{"formula": "InCuLa", "sg": "P-62m", "xc": "DFT (r2SCAN)", "plasma energy ħω_p [eV]": 2.51, "square root of the mean-square Fermi velocity [×10⁵ m/s]": 3.23, "ρλ [×10⁻¹⁶ Ω m²]": 26.5, "minimum plasma frequency [eV]": 2.11, "maximum Drude plasma frequency [eV]": 3.17, "ρλ product along the best axis [×10⁻¹⁶ Ω m²]": 16.4}
{"formula": "Cu3Au-type Pt3Ti", "xc": "PBEsol+DMFT", "maximum dynamically screened moment of a d shell in the paramagnetic state [Bohr magnetons]": 0.115, "maximum instantaneous local moment of a d shell [Bohr magnetons]": 1.554, "m*/m_band": 1.076}
{"formula": "Gd2Pb2O7 pyrochlore", "xc": "DFT (r2SCAN)", "formation energy per atom [eV per atom]": -2.3}
{"formula": "B20 rhodium monosilicide", "sg": "P2_13", "xc": "DFT (r2SCAN)", "C11 [GPa]": 360, "C12 [GPa]": 189, "C44 [GPa]": 103}
{"formula": "Ni9PtMn2", "sg": "P-3m1", "xc": "SOGGA11", "average DOS within approximately ±0.4 eV of the Fermi level [states/eV per atom]": 1.446, "spin polarization near E_F [%]": -23.43, "maximum local spin moment [Bohr magnetons]": 3.421, "ΔE_mix vs. Pm-3m MnNi3 and Pm-3m PtNi3 [meV per atom]": 6.288}
{"formula": "AuBa2O3", "sg": "Cmcm", "xc": "DFT (r2SCAN)", "electron band mass [m_e]": 1.20}
{"formula": "Ta3B4", "sg": "Immm", "case": "Sc substituting for Ta (7-fold site), 1 in 15", "xc": "hybrid DFT (HSE06)", "average DOS within approximately ±0.4 eV of the Fermi level [states/eV per atom]": 0.205}
{"formula": "Al3Ta3B", "sg": "Fd-3m", "xc": "DFT (r2SCAN)", "formation energy per atom [eV per atom]": -0.4}
{"formula": "ZrHfCO", "sg": "R3m", "xc": "DFT (r2SCAN)", "CIELAB lightness": 84, "color coordinate a*": 0.00, "yellowness (b*)": 15, "CIELAB chroma C*": 15}
{"formula": "Zn2Rb2Te3", "sg": "C2/m", "xc": "r²SCAN+rVV10", "number of electrons in occupied 5p states per Te atom": 5.1, "barycentre of the filled part of the Te 5p band referenced to the valence band edge E_v [eV]": -2.38}
{"formula": "MgBa2AsP", "sg": "Cmc2_1", "xc": "DFT (r2SCAN)", "incompressibility [GPa]": 39}
{"formula": "non-crystalline (TiO2)0.586(ZrO2)0.366(Al2O3)0.047", "xc": "r²SCAN+rVV10", "remark": "a learned potential made the glass", "mass per unit volume [g cm⁻³]": 4.47}
{"formula": "YTiIr2", "sg": "Fm-3m", "xc": "DFT (r2SCAN)", "magnetisation μ_0M [T]": 0.10, "spin polarization at the Fermi level [%]": 5}
{"formula": "SiC (carborundum)", "sg": "P6_3/mmc", "xc": "DFT-LDA", "computed bandgap energy [eV]": 0.0, "expt.": "SiC (2H, P63mc): band gap = 3.2 eV"}
{"formula": "ZnPtBa", "sg": "P6_3/mmc", "xc": "SevenNet-l3i5 (machine-learned potential)", "lowest q = 0 optical phonon frequency ν_opt (minus sign if imaginary) [cm⁻¹]": 43.58}
{"formula": "TiZnCu2S4", "sg": "I-42m", "xc": "r²SCAN with spin–orbit coupling", "remark": "The undoped crystal's own electrons and holes change the coefficient by 10 μV/K or more up to 10¹⁸ per cm³ at 600 K and up to 10¹⁹ at 900 K, and the second set's often at heavier doping and lower temperature too. Those values, of which some even have their sign reversed, hang on the gap, and on giving electrons and holes the same relaxation time. r2SCAN usually makes a gap too narrow. HSE06 gives these bands a gap of 1.64 eV", "intrinsic Seebeck coefficient along the a axis at 600 K [μV K⁻¹]": -221, "intrinsic Seebeck coefficient along the a axis at 900 K [μV K⁻¹]": -170, "thermopower S (undoped, c direction, 600 K) [μV K⁻¹]": -46, "thermopower S (undoped, c direction, 900 K) [μV K⁻¹]": 5}